Calculated properties

Within anisotropic Eliashberg theory in PBEsol, Zr$_2$Nb$_2$In (space group P4/nmm) is found to have a superconducting temperature by anisotropic Eliashberg theory of 7.9 K.